DFT results

Tm3B5O12 (Pmna), N on O's site, site 4g at 0.25 0.34 0.25, in the growth that favours it most
functional: r2SCAN with HSE06 band edges
remark: further charges may be stable
E$_{form}$ at the VBM (q = 0): 2.98 eV
E$_{form}$ at the VBM (q = -1): 5.03 eV

LaVO4 (P21/c), F on O's site, site 4e at 0.39 0.22 0.12, in the growth that favours it most
functional: r2SCAN with HSE06 band edges
remark: further charges may be stable
E$_{form}$ at the VBM (q = +1): -2.53 eV
E$_{form}$ at the VBM (q = 0): 1.05 eV

PtSiSb (Pbca), vacancy on the Sb sublattice (VSb), defect formation energy minimized over growth conditions
functional: r2SCAN with HSE06 band edges
E$_{form}$ at the VBM (q = +1): 2.59 eV
E$_{form}$ at the VBM (q = 0): 2.82 eV
E$_{form}$ at the VBM (q = -2): 3.73 eV
E$_{form}$ at the VBM (q = -3): 4.46 eV

barium aluminum niobate (Ba$_2$AlNbO$_6$) (Fm-3m), vacancy on the Al sublattice (VAl), defect formation energy minimized over growth conditions
functional: r2SCAN with HSE06 band edges
E$_{form}$ at the VBM (q = -3): 7.87 eV

Rb$_2$NaHoF$_6$ (I4/m), interstitial H ($\mathrm{H_{i}}$), defect formation energy minimized over growth conditions
functional: r2SCAN with HSE06 band edges
E$_{form}$ at the VBM (q = +1): -3.49 eV
E$_{form}$ at the VBM (q = 0): 3.40 eV
E$_{form}$ at the VBM (q = -1): 8.83 eV

chalcopyrite CuGaTe2 (I-42d), Ga on Cu's site, in the growth that favours it most
functional: r2SCAN+rVV10 with HSE06 band edges
remark: further charges may be stable
E$_{form}$ at the VBM (q = +2): 0.24 eV
E$_{form}$ at the VBM (q = +1): 1.12 eV
E$_{form}$ at the VBM (q = 0): 1.61 eV

AgAsTeO$_6$ (P-31c), As interstitial ($\mathrm{As_{i}}$), Δμ from equilibrium with the host's decomposition products
functional: r2SCAN with HSE06 band edges
remark: further charges may be stable
E$_{form}$ at the VBM (q = +3): 1.69 eV
E$_{form}$ at the VBM (q = +1): 3.03 eV

hexagonal gallium sesquisulfide, substitutional Sn on the Ga site (SnGa), Wyckoff 6a (0.01, 0.33, 0), at the chemical potential limit that most favors the defect
functional: r2SCAN with HSE06 band edges
remark: further charges may be stable
E$_{form}$ at the VBM (q = +1): -0.39 eV
E$_{form}$ at the VBM (q = 0): 1.38 eV
E$_{form}$ at the VBM (q = -1): 3.13 eV